[spin-polarised G0W0 from r2SCAN] KZnCrO3 (space group R3m), start: r²SCAN: G0W0 quasiparticle energy of the lowest unoccupied d level measured from EC (r2SCAN start) = 0.35 eV
[spin-polarised G0W0 from r2SCAN] rhombohedral iron(III) fluoride (space group R-3c), start: r²SCAN: G0W0 quasiparticle energy of the lowest unoccupied d level measured from EC (r2SCAN start) = 0.00 eV